With r2SCAN, we obtain for CrON (C2/m) a S_vib at 50 K of 0.6 J/(mol K), a S_vib at 100 K of 3.9 J/(mol K), a S_vib at 200 K of 18.3 J/(mol K), a S_vib at 298 K of 34.8 J/(mol K), a S_vib at 600 K of 75.6 J/(mol K) and a S_vib at 1000 K of 111.0 J/(mol K).
With r2SCAN, we obtain for the zirconium vanadium sulfide Zr9V4S (Cmcm) a S_vib at 50 K of 53 J/(mol K), a S_vib at 100 K of 175 J/(mol K), a S_vib at 200 K of 370 J/(mol K), a S_vib at 298 K of 500 J/(mol K), a S_vib at 600 K of 738 J/(mol K) and a S_vib at 1000 K of 914 J/(mol K).
Calculations on CdSiN2 (Pna21) with r2SCAN yield a S_vib at 50 K of 4.8 J/(mol K), a S_vib at 100 K of 17.6 J/(mol K), a S_vib at 200 K of 43.2 J/(mol K), a S_vib at 298 K of 66.0 J/(mol K), a S_vib at 600 K of 120.8 J/(mol K) and a S_vib at 1000 K of 167.6 J/(mol K).
With r2SCAN+rVV10, we obtain for ordered WSe0.5S1.5 (Pm) a S_vib at 50 K of 5.4 J/(mol K), a S_vib at 100 K of 19.2 J/(mol K), a S_vib at 200 K of 48.9 J/(mol K), a S_vib at 298 K of 72.9 J/(mol K), a S_vib at 600 K of 121.2 J/(mol K) and a S_vib at 1000 K of 158.7 J/(mol K).
With r2SCAN, we obtain for MgUB2O7 (Pbcm) a S_vib at 50 K of 15 J/(mol K), a S_vib at 100 K of 52 J/(mol K), a S_vib at 200 K of 126 J/(mol K), a S_vib at 298 K of 189 J/(mol K), a S_vib at 600 K of 333 J/(mol K) and a S_vib at 1000 K of 460 J/(mol K).
Calculations on Ca3TeSe2 (P-3m1) with r2SCAN+rVV10 yield a S_vib at 50 K of 22.8 J/(mol K), a S_vib at 100 K of 76.8 J/(mol K), a S_vib at 200 K of 161.4 J/(mol K), a S_vib at 298 K of 217.2 J/(mol K), a S_vib at 600 K of 319.8 J/(mol K) and a S_vib at 1000 K of 395.4 J/(mol K).
Calculations on the barium iron rhodium oxide BaFeRhO6 (P312) with r2SCAN+U yield a S_vib at 50 K of 18.0 J/(mol K), a S_vib at 100 K of 53.1 J/(mol K), a S_vib at 200 K of 123.3 J/(mol K), a S_vib at 298 K of 184.5 J/(mol K), a S_vib at 600 K of 319.5 J/(mol K) and a S_vib at 1000 K of 429.3 J/(mol K).
Calculations on Sr3Ga3Ge2TaO14 (P321) with r2SCAN yield a S_vib at 50 K of 39 J/(mol K), a S_vib at 100 K of 138 J/(mol K), a S_vib at 200 K of 329 J/(mol K), a S_vib at 298 K of 488 J/(mol K), a S_vib at 600 K of 828 J/(mol K) and a S_vib at 1000 K of 1106 J/(mol K).
With r2SCAN, we obtain for NaScAs2O7 (C2) a S_vib at 50 K of 21 J/(mol K), a S_vib at 100 K of 63 J/(mol K), a S_vib at 200 K of 150 J/(mol K), a S_vib at 298 K of 222 J/(mol K), a S_vib at 600 K of 381 J/(mol K) and a S_vib at 1000 K of 513 J/(mol K).
With r2SCAN, we obtain for the yttrium scandium selenide YScSe3 (Pnma) a S_vib at 50 K of 22.5 J/(mol K), a S_vib at 100 K of 67.0 J/(mol K), a S_vib at 200 K of 137.0 J/(mol K), a S_vib at 298 K of 183.5 J/(mol K), a S_vib at 600 K of 268.0 J/(mol K) and a S_vib at 1000 K of 331.5 J/(mol K).
With r2SCAN, we obtain for ordered AgIn0.5Ga0.5O2 (P-3m1) a S_vib at 50 K of 11.2 J/(mol K), a S_vib at 100 K of 32.0 J/(mol K), a S_vib at 200 K of 68.8 J/(mol K), a S_vib at 298 K of 98.8 J/(mol K), a S_vib at 600 K of 160.8 J/(mol K) and a S_vib at 1000 K of 210.0 J/(mol K).
With r2SCAN, we obtain for Ca3SbN (Pm-3m) a S_vib at 50 K of 13.5 J/(mol K), a S_vib at 100 K of 47.5 J/(mol K), a S_vib at 200 K of 108.0 J/(mol K), a S_vib at 298 K of 151.0 J/(mol K), a S_vib at 600 K of 233.5 J/(mol K) and a S_vib at 1000 K of 296.5 J/(mol K).
With r2SCAN, we obtain for La2P3N7 (C2/c) a S_vib at 50 K of 8 J/(mol K), a S_vib at 100 K of 38 J/(mol K), a S_vib at 200 K of 107 J/(mol K), a S_vib at 298 K of 170 J/(mol K), a S_vib at 600 K of 326 J/(mol K) and a S_vib at 1000 K of 466 J/(mol K).
With r2SCAN, we obtain for strontium orthogermanate (Sr2GeO4) (Pna21) a S_vib at 50 K of 14.0 J/(mol K), a S_vib at 100 K of 50.4 J/(mol K), a S_vib at 200 K of 117.6 J/(mol K), a S_vib at 298 K of 169.4 J/(mol K), a S_vib at 600 K of 276.5 J/(mol K) and a S_vib at 1000 K of 361.9 J/(mol K).
Calculations on CaTiN2 (Pmmn) with r2SCAN yield a S_vib at 50 K of 3.2 J/(mol K), a S_vib at 100 K of 16.0 J/(mol K), a S_vib at 200 K of 47.6 J/(mol K), a S_vib at 298 K of 74.4 J/(mol K), a S_vib at 600 K of 134.0 J/(mol K) and a S_vib at 1000 K of 182.4 J/(mol K).
Calculations on the barium yttrium manganese sulfide BaY2MnS5 (I4/mcm) with r2SCAN yield a S_vib at 50 K of 34.2 J/(mol K), a S_vib at 100 K of 107.1 J/(mol K), a S_vib at 200 K of 224.1 J/(mol K), a S_vib at 298 K of 304.2 J/(mol K), a S_vib at 600 K of 455.4 J/(mol K) and a S_vib at 1000 K of 568.8 J/(mol K).